| crystal | space group | functional | result |
|---|---|---|---|
| Cd4S3Te | Cmmm, No. 65 | r²SCAN | cell volume V 357.5 Å³; number of atoms in the cell 16 |
| P2PbSi | I-42d, No. 122 | GGA-PBEsol | unit cell volume 348.0 Å³; number of formula units Z 4 |